First-principles data

LaMoO4Br (P-1) / DFT (r2SCAN) / total spin moment 0.00 μB/formula unit
InMg5 (R3) / DFT (r2SCAN) / magnetic moment 0.00 μB per formula unit
VTiNb2S6O2 (C2/m) / hybrid DFT (HSE06) (remark: another spin order may be lower) / magnetic moment 2.28 μB/formula unit
GdO (R3m) / DFT-PBEsol / magnetic moment 0.00 μB per formula unit
NpLiF6 (Fm-3m) / DFT (r2SCAN) / total spin moment 2.0 μB per formula unit
PtNiCo8Ir4 (C2) / vdW-DF2 (remark: another spin order may be lower) / total magnetic moment 10.25 μB/formula unit
NbTaFe2O8 (Imm2) / PBE+U (remark: not the ground state) / net moment per formula unit 10.00 μB
InSiTe3 (R-3) / HSE06+D3 / total magnetic moment 0.00 μB per formula unit
full-Heusler SnCo2Ti / DFT (LDA) / magnetic moment per formula unit 1.68 μB
LiAlO2 (lithium aluminate) (I-42d) / PBE0 / total magnetic moment 0.00 μB per formula unit
Nd3AsSe2 (Immm) / r2SCAN+rVV10 (remark: 4f moments left out) / total spin moment 0.00 μB/formula unit
IrSbTe (P2_13) / r2SCAN+D4 / magnetic moment 0.00 μB/formula unit
NbHf5Sc2N8 (P6_3/mmc) / DFT (r2SCAN) / net moment per formula unit 0.00 μB
YCrMoN4 (Pmc21) / DFT (r2SCAN) / magnetic moment 0.00 μB per formula unit
K2CuF4 (potassium tetrafluorocuprate(II)) (I4/mmm) / DFT (r2SCAN) (remark: the magnetic order is undecided) / magnetic moment 1.00 μB per formula unit
SbB3O6 (R3) / DFT (r2SCAN) / total magnetic moment 0.00 μB/formula unit